First-principles data

LaLuO3 (space group P63/mmc) | hybrid DFT (HSE06) | unit cell volume: 161.8 Å³ | number of formula units Z: 2
Y3CuAl5 (space group P-62m) | PET-MAD-S 1.6 (machine-learned potential) | unit cell volume: 182.6 Å³ | number of formula units Z: 1 | volume per atom: 20.29 Å³
MgCdIn (space group F-43m) | rMS-RPBEl | unit cell volume: 305.0 Å³ | number of formula units Z: 4
Hf3ZrTa2W2Si4 (space group Pm) | DFT (PBEsol) | conventional cell volume: 201.2 Å³ | number of atoms in the cell: 12
Ca8Mg2Zn (space group C2/m) | DFT (r2SCAN) | cell volume: 777.7 Å³ | number of atoms in the cell: 22
Co2ZnSi (space group P4/mmm) | SevenNet-l3i5 (machine-learned potential) | unit cell volume: 45.85 Å³ | number of atoms in the cell: 4
Mo4SiO8 (space group F-43m) | DFT (r2SCAN) | volume of the conventional unit cell: 559.5 Å³ | number of formula units Z: 4
Rb3BO3 (space group P21/c) | DFT (r2SCAN) | volume of the conventional unit cell: 528.6 Å³ | number of atoms in the cell: 28 | volume per atom: 18.88 Å³
Cs3Ta(O2)4 (space group I-42m) | DFT (r2SCAN) | conventional cell volume: 458.4 Å³ | number of atoms in the cell: 24 | volume per atom: 19.10 Å³
CrMoO3 (space group R-3) | hybrid DFT (HSE06) | unit cell volume (hexagonal axes, 30 atoms): 311.1 Å³
Cs2ZnSiO4 (space group I-4) | DFT (r2SCAN) | cell volume V: 273.1 Å³ | number of atoms in the cell: 16 | volume per atom: 17.07 Å³
Sn2SiGeO8 (space group Pm) | SevenNet-0 (machine-learned potential) | unit cell volume: 128.3 Å³ | number of atoms in the cell: 12
LuTe (space group P63/mmc) | r2SCAN+rVV10 | unit cell volume: 214.9 Å³ | number of atoms in the cell: 8
CsSnBr2Cl (space group P4/mmm) | DFT (r2SCAN) | volume of the conventional unit cell: 190.4 Å³ | number of formula units Z: 1
HfTiZrS3Se3 (space group R3) | SevenNet-l3i5+D3(BJ) (machine-learned potential) | volume of the conventional unit cell (hexagonal axes): 592.4 Å³ | number of atoms in the cell: 27
SrSiV2O8 (space group P-3) | DFT (r2SCAN) | unit-cell volume: 160.0 Å³ | number of atoms in the cell: 12
GaCr2TiN2 (space group P6_3/mmc) | DFT (r2SCAN) | conventional cell volume: 133.1 Å³ | number of formula units Z: 2
Ca3AuIn2 (space group P4/mmm) | DFT (r2SCAN) | cell volume V: 159.5 Å³ | number of formula units Z: 1
TiSiO4 (space group Cmmm) | DFT (PBE) | unit cell volume: 112.2 Å³ | number of formula units Z: 2
C19H21NO3 (space group P1) | r2SCAN+rVV10 | unit-cell volume: 377.1 Å³ | number of formula units Z: 1
Ag2Cu2Al (space group R3m) | MACE-MPA-0 (machine-learned potential) | volume of the conventional unit cell (hexagonal axes, 15 atoms): 228.2 Å³
TiP2Se2S4 (space group Fdd2) | DFT (r2SCAN) | cell volume V: 2007 Å³ | number of atoms in the cell: 72
Cd8O2SeS5 (space group Pm) | DFT (PBEsol) | conventional cell volume: 363.6 Å³ | number of atoms in the cell: 16
Ba3Sr2Ti5O15 (space group C2/m) | DFT (r2SCAN) | unit cell volume: 625.5 Å³ | number of formula units Z: 2
YPdAl2 (space group Cmcm) | SevenNet-l3i5 (machine-learned potential) | volume of the unit cell: 306.6 Å³ | number of formula units Z: 4
Sm4GaSbS9 (space group Aea2) | SCAN | conventional cell volume: 2743 Å³ | number of atoms in the cell: 120
PtGe2 (space group Fm-3m) | DFT (r2SCAN) | unit-cell volume (12 atoms): 217.7 Å³ | volume per atom: 18.14 Å³
ScFeC2 (space group P4/nmm) | DFT (PBEsol) | cell volume V (8 atoms): 79.23 Å³
elpasolite Rb2NaScF6 | revPBE | cell volume: 701.3 Å³ | number of formula units Z: 4
NiGaAlO4 (space group P4_122) | r2SCAN+U+rVV10 | cell volume: 268.2 Å³ | number of formula units Z: 4
GeSb2Se2Te2 (space group R-3m) | DFT (PBEsol) | unit cell volume (hexagonal axes): 552.7 Å³ | number of atoms in the cell: 21
CaF2-type NiSi2 | OFR2 | cell volume: 156.4 Å³ | number of formula units Z: 4 | volume per atom: 13.03 Å³